cubic cadmium sulfide (110) grown on zinc tin phosphide (110) / r²SCAN+rVV10 / interfacial work of separation 1.49 J/m^2 / d_min across the interface 2.35 Å / interface dipole barrier 0.04 eV
Zr5BN4 [I4/m, No. 87] / r2SCAN / V/N 12.5 Å^3/atom
Y4Rh [I4/m] / r2SCAN / largest sphere-integrated spin magnetic moment 0.10 μB / relative energy of the lowest-lying non-altermagnetic spin structure (lowest altermagnet taken as zero) -10 meV per magnetic atom
LaAgOSe [P4/nmm, No. 129] / r2SCAN / energy above hull (E_hull) 0.0 meV/atom / cohesive energy per atom 5.26 eV per atom / mass density 7.07 g/cc
fergusonite LuNbO4 [C2/c], La substituting for Lu, 1 in 4 / HSE06 / computed widest gap in the density of states around EF 5.271 eV / computed energy of the lowest unoccupied state relative to the highest occupied state 5.271 eV
HfTiMnNi [P4mm] / HSE06 (remark: without LO-TO splitting) / highest optical phonon frequency at Γ 326 1/cm
LaPtAl3 [Pnma, No. 62] / r2SCAN / ΔHf -0.88 eV per atom
NiIr8 [I4/mmm, No. 139] / r2SCAN / electron-phonon coupling strength 0.46 / share of the total EPC constant due to the three lowest-frequency phonon branches 11 % / superconducting transition temperature 0.91 K / Tc^aniso 0.99 K / critical temperature Tc estimated with McMillan's equation 1.0 K / superconducting transition temperature from the Allen–Dynes formula 1.0 K
La5Ag4Sn [P4/mmm] / r2SCAN / ΔHf -0.37 eV per atom
PrCo2B2C (001) surface [I4/mmm, No. 139], outermost layer half a plane of PrC, subsurface B / r2SCAN / surface formation energy 2.00 J/m^2
cadmium cyanamide (01-12) on top of Bi2TeO6(010) / r²SCAN+rVV10 with HSE06 band edges / VBM of CdCN2 relative to Bi2TeO6 1.27 eV / CBM of CdCN2 relative to Bi2TeO6 1.90 eV
Ca6Mg5Zn [Cmmm] / r2SCAN / color coordinate L* 82 / CIELAB red-green coordinate a* -4 / b* (CIELAB color) 3 / C* value in CIELAB color space 5
NaCuBrI [P3m1, No. 156] / TM (remark: doubtful: it includes the strain energy of another functional's geometry) / ΔHf -0.84 eV per atom
I41/a CaWO4(001) on P63/mmc Li3P(0001) / r²SCAN+rVV10 with HSE06 band edges / VBM of CaWO4 relative to Li3P -4.69 eV / CBM of CaWO4 relative to Li3P -0.399 eV
FeCo2Ga3 [P4/mmm], +2% biaxial strain in the (001) plane / PBEsol / density of states N(E) averaged over approximately EF ± 0.2 eV 0.690 states/eV per atom / spin polarization near EF -25.10 % / highest spin magnetic moment among all atomic sites 0.217 μB / mean in-plane stress (negative in compression) 5.688 GPa
TiIrAuZn [P4mm, No. 99] / r2SCAN / magnitude of e²qQ/h at the Zn site 1.41 MHz / highest Zn NQR frequency 0.422 MHz
CsTi5Se8 [C2/m], Bi substituting for Se (site 3 of 4), 1 in 16 / PET-OMAD-S (machine-learned potential) / energy of substitution 2.39 eV
MgHg3Se4 [P-43m], Hg on Mg's site / DD-RSH-CAM (remark: further charges may be stable) / charge-state transition level (2+/0) referenced to the VBM 0.04 eV / charge-state transition level (2+/0) under the CBM 1.00 eV
CsRb3Cd2Pb2 [Pm] / r2SCAN / minimum cadmium–lead bond distance d_min 2.85 Å / minimum rubidium–lead bond distance d_min 3.90 Å / minimum cesium–rubidium bond distance d_min 3.97 Å / first-neighbor distance r(Rb–Rb) 3.99 Å
BaLa5P6 [C2/m, No. 12] / r²SCAN+rVV10 / reflectance at a wavelength of 450 nm 26 % / reflectance at a wavelength of 550 nm 27 % / reflectance at a wavelength of 633 nm 27 % / reflectance at a wavelength of 650 nm 28 %
1L-bismuth tellurobromide/1L-phosphorene / r²SCAN+rVV10 (remark: unreliable, as it has next to no gap) / interlayer binding energy 12.84 meV Å⁻² / vdW gap width 3.431 Å
Gd2W2O9 [P21/c, No. 14], at 300 K / r2SCAN / κ-weighted median phonon group velocity for transport along the least conductive direction 1.6 km/s / median phonon scattering time for heat-carrying modes in the direction of poorest heat conduction 8.1 ps
cadmium sulphide (CdS) [P4/nmm, No. 129] / r²SCAN+rVV10 / net magnetization 0.00 μ_B/atom
C13H7Cl2FO2 [P21, No. 4] / r²SCAN+rVV10 / average Bader volume of C 9.7 Å³ / average Bader volume of H 6.6 Å³ / average Bader volume of O 15.4 Å³ / average Bader volume of Cl 30.4 Å³ / average Bader volume of F 14.3 Å³